First-principles data

Rh3CuAl2 in P4/mmm, element: Al by r2SCAN, harmonic, at constant volume → r2SCAN harmonic phonon heat capacity at 298 K 135.6 J/(mol K)
YRh₅Si₂ in Immm by r²SCAN → energy above hull (E_hull) 63 meV atom⁻¹, cohesion energy 5.91 eV atom⁻¹, DOS at E_F 0.56 per eV per atom, band-structure Sommerfeld coefficient γ_band 10.64 mJ/(mol K²), theoretical density 8.82 g/cc
RuPoBr₆ in P3̄1c by PET-MAD, harmonic, on a structure that the potential relaxed and DFT didn't → upper edge divided by lower edge of the lowest-frequency gap in the phonon spectrum computed with a machine-learning force field (1 without a gap) 1.29, zero-point energy from a machine-learned potential 20.8 meV atom⁻¹, vibrational entropy at 298 K from a machine-learning potential 368.8 J/(mol K)
LaFe₂Ge in P6₃/mmc by PBEsol+DMFT → Sommerfeld coefficient γ 86.20 mJ/(mol K²)
Ni₂AuInSb in P3m1, (112̄0) surface, t_film = 8.5 Å by PBEsol+DMFT → Sommerfeld coefficient γ 8.500 mJ/(mol K²)
VZn₃ in Pm3̄m by PBEsol+DMFT → Sommerfeld coefficient γ 7.228 mJ/(mol K²)
BaAu₂Ga₅ in C2/m by r²SCAN → energy above hull (E_hull) 51 meV atom⁻¹, cohesion energy 3.29 eV atom⁻¹, DOS at E_F 0.28 per eV per atom, band-structure Sommerfeld coefficient γ_band 5.36 mJ/(mol K²), theoretical density 8.76 g/cc, formation energy with SOC -0.418 eV atom⁻¹
RuAl₆Ge₂ in P6̄2m by r²SCAN → energy above hull (E_hull) 91 meV atom⁻¹, cohesion energy 4.13 eV atom⁻¹, DOS at E_F 0.25 per eV per atom, band-structure Sommerfeld coefficient γ_band 5.31 mJ/(mol K²), theoretical density 4.59 g/cc
PtGaO₄ in I4₁md by r²SCAN → constant-volume heat capacity at 50 K 11.4 J/(mol K), constant-volume heat capacity at 100 K 39.0 J/(mol K), constant-volume heat capacity at 200 K 81.6 J/(mol K), constant-volume heat capacity at 298 K 107.4 J/(mol K), constant-volume heat capacity at 600 K 136.2 J/(mol K), constant-volume heat capacity at 1000 K 144.6 J/(mol K)
V(SeO₃)₂ in P2₁/c by r2SCAN+U → entropy of lattice vibrations at 50 K 17.1 J/(mol K), entropy of lattice vibrations at 100 K 50.4 J/(mol K), entropy of lattice vibrations at 200 K 119.7 J/(mol K), entropy of lattice vibrations at 298 K 178.2 J/(mol K), entropy of lattice vibrations at 600 K 309.6 J/(mol K), entropy of lattice vibrations at 1000 K 417.6 J/(mol K)
Y2CoCu in P21/m by r²SCAN → energy above hull (E_hull) 65 meV atom⁻¹, cohesion energy 4.33 eV atom⁻¹, DOS at E_F 0.71 per eV per atom, band-structure Sommerfeld coefficient γ_band 6.72 mJ/(mol K²), theoretical density 5.88 g/cc
Co₂Ni₁₃ in P1̄ by r2SCAN+DMFT at 600 K with a fixed double counting → magnetic-ion contribution to the states at the poorer edge of the DMFT gap (0 if there is no gap or a wide band sets it) 0.00 %, electronic heat capacity coefficient by DMFT 228 mJ/(mol K²)
Sr₃Ni₄Cu₄ in I4̄3m by r²SCAN → energy above hull (E_hull) 46 meV atom⁻¹, cohesion energy 3.60 eV atom⁻¹, DOS at E_F 0.16 per eV per atom, band-structure Sommerfeld coefficient γ_band 4.2 mJ/(mol K²), theoretical density 6.19 g/cc
kappa-phase Zr₉Mo₄Fe by r²SCAN → entropy of lattice vibrations at 50 K 48 J/(mol K), entropy of lattice vibrations at 100 K 168 J/(mol K), entropy of lattice vibrations at 200 K 364 J/(mol K), entropy of lattice vibrations at 298 K 494 J/(mol K), entropy of lattice vibrations at 600 K 732 J/(mol K), entropy of lattice vibrations at 1000 K 909 J/(mol K)
Cs₂InW₃O₁₂ in R3̄m by r²SCAN → energy above hull (E_hull) 91 meV atom⁻¹, cohesion energy 5.60 eV atom⁻¹, DOS at E_F 0.47 per eV per atom, band-structure Sommerfeld coefficient γ_band 19.8 mJ/(mol K²), theoretical density 6.51 g/cc, formation energy with SOC -2.159 eV atom⁻¹
CsYbGaS₃ in Cmcm by r2SCAN+rVV10 → energy above hull (E_hull) 72 meV atom⁻¹, cohesion energy 4.17 eV atom⁻¹, DOS at E_F 0.55 per eV per atom, band-structure Sommerfeld coefficient γ_band 7.68 mJ/(mol K²), theoretical density 4.79 g/cc, formation energy with SOC -1.617 eV atom⁻¹
Rh₃AuZn₄ in Pmmm by r²SCAN → energy above hull (E_hull) 7 meV atom⁻¹, cohesion energy 3.64 eV atom⁻¹, DOS at E_F 0.29 per eV per atom, band-structure Sommerfeld coefficient γ_band 5.44 mJ/(mol K²), theoretical density 11.56 g/cc, formation energy with SOC -0.436 eV atom⁻¹
Nb in Fd3̄m by r²SCAN → energy above hull (E_hull) 152 meV atom⁻¹, cohesion energy 6.28 eV atom⁻¹, DOS at E_F 0.93 per eV per atom, band-structure Sommerfeld coefficient γ_band 2.18 mJ/(mol K²), theoretical density 8.22 g/cc; vs expt.: Nb (Im-3m): cohesive energy = 7.47 eV per atom (0 K), density = 8.57 g/cm³ (at STP); Nb (bcc, Im-3m): Sommerfeld coefficient = 7.79 mJ/(mol K²)
Y₃CrPt₁₂ in P4/mmm by r²SCAN → energy above hull (E_hull) 22 meV atom⁻¹, cohesion energy 6.11 eV atom⁻¹, DOS at E_F 0.84 per eV per atom, band-structure Sommerfeld coefficient γ_band 31.7 mJ/(mol K²), theoretical density 16.6 g/cc, formation energy with SOC -0.817 eV atom⁻¹
Ca₂AgAu₃ in Cm by r²SCAN → energy above hull (E_hull) 15 meV atom⁻¹, cohesion energy 3.55 eV atom⁻¹, DOS at E_F 0.30 per eV per atom, band-structure Sommerfeld coefficient γ_band 4.20 mJ/(mol K²), theoretical density 9.60 g/cc, formation energy with SOC -0.663 eV atom⁻¹
Mo2Ga in I4/mmm by r²SCAN → energy above hull (E_hull) 102 meV atom⁻¹, cohesion energy 4.78 eV atom⁻¹, DOS at E_F 0.84 per eV per atom, band-structure Sommerfeld coefficient γ_band 5.91 mJ/(mol K²), theoretical density 9.48 g/cc
TiRuAs₂O₈ in Amm2 by PBEsol+DMFT → Sommerfeld coefficient γ 11.86 mJ/(mol K²)
La3InAl2 in P-3m1 by r²SCAN → energy above hull (E_hull) 72 meV atom⁻¹, cohesion energy 4.02 eV atom⁻¹, DOS at E_F 0.30 per eV per atom, band-structure Sommerfeld coefficient γ_band 4.26 mJ/(mol K²), theoretical density 5.61 g/cc
Hf₄CN₂ in C2/m by r²SCAN → energy above hull (E_hull) 102 meV atom⁻¹, cohesion energy 7.47 eV atom⁻¹, DOS at E_F 0.25 per eV per atom, band-structure Sommerfeld coefficient γ_band 4.13 mJ/(mol K²), theoretical density 13.19 g/cc, formation energy with SOC -1.378 eV atom⁻¹